First-principles data

[r²SCAN+rVV10 with HSE06 band edges] Cmc21 Ca3Ti2O7(100) on Fm-3m CaO(100): barrier height for holes going from Ca3Ti2O7 to CaO = -0.0316 eV, barrier height for electrons going from CaO to Ca3Ti2O7 = -1.31 eV
[DFT-r2SCAN] Ca6Ge2O (P2_1/c): K_0 = 36 GPa